Computed values

When PuOCl₂ (Immm, No. 71) is calculated with r2SCAN+rVV10, the hole mass within layers is 1.6 m_e, the hole density of states mass is 2.8 m_e, the effective density of valence states at 300 K is 1.2e+20 per cm³, the distance to the next valence band of its spin is 0.00 eV and the distance to the valence top of the other spin is 1.43 eV.
When Cr₂Se₂BrCl (Pmm2, No. 25) is calculated with r2SCAN+rVV10, the hole mass within layers is 0.27 m_e, the hole density of states mass is 0.83 m_e, the effective density of valence states at 300 K is 1.9e+19 per cm³, the distance to the next valence band of its spin is 0.15 eV and the distance to the valence top of the other spin is 0.04 eV.